First-principles data

formula	symmetry	functional	unscreened free-electron (Drude) plasma energy [eV]	minimum Drude plasma frequency over polarization directions [eV]	plasmonic figure of merit −ε′/ε″ at 633 nm	total solar absorptance of an opaque surface [%]	T_lum (film thickness 10 nm) [%]	bandwidth of hyperbolic dispersion [eV]
MgAg9Ga2	P4/mmm	r2SCAN	7.12	6.50	4.9	15	48	0.00